First-principles data

Task: estimate the hybrid DFT (HSE06) result for ZrSnGe2O7 (space group C2).
Answer: electronic permittivity 3.97, refractive index 1.99, birefringence 0.092, reflectance below the gap 0.110 and electronic polarisability 17.9 Å³ per formula unit

Task: estimate the r2SCAN and r2SCAN+rVV10 result for TlYTe₂ (space group R3̄m).
Answer: electronic permittivity 8.89, ionic permittivity 10.8, refractive index 2.98, birefringence 0.095, reflectance below the gap 0.248 and electronic polarisability 23.6 Å³ per formula unit

Q: What does hybrid DFT (HSE06) give for HoOF (space group R3̄m)?
A: The electronic permittivity is 3.11, the refractive index is 1.76, the birefringence is 0.053, the reflectance below the gap is 0.077 and the electronic polarisability is 3.78 Å³ per formula unit.
In the lab, HoOF (orthorhombic) shows a refractive index of 1.8 (at 589 nm).

Task: estimate the PBE0 result for NiO (space group Fm-3m).
Answer: electronic permittivity 5.05
Experimentally, NiO (Fm-3m) has an electronic permittivity of 5.7 (298 K).

Task: estimate the hybrid DFT (HSE06) result for NaVH₃BP₂O₁₀ (space group C2/c).
Answer: electronic permittivity 2.71, refractive index 1.65, birefringence 0.066, reflectance below the gap 0.059 and electronic polarisability 15.2 Å³ per formula unit

Q: What does DFT (r2SCAN) give for CdGe2O5 (space group P-1)?
A: The electronic permittivity is 3.90, the lowest optical vibration at Γ is 68 cm⁻¹, the highest vibration at Γ, with the longitudinal shift is 860 cm⁻¹, the lowest polar vibration is 83 cm⁻¹ and the static birefringence is 0.543.

Q: What does hybrid DFT (HSE06) give for ferroelectric Sn₂P₂S₆?
A: The electronic permittivity is 6.21, the refractive index is 2.49, the birefringence is 0.158, the reflectance below the gap is 0.182 and the electronic polarisability is 37.4 Å³ per formula unit.
Experiment gives it a refractive index of 2.8 (single crystal, at 1313 nm).

Task: estimate the r2SCAN+U and HSE06 result for LaVF₅ (space group C2/c).
Answer: electronic permittivity 2.20, ionic permittivity 4.30, refractive index 1.48, birefringence 0.038, reflectance below the gap 0.038 and electronic polarisability 8.06 Å³ per formula unit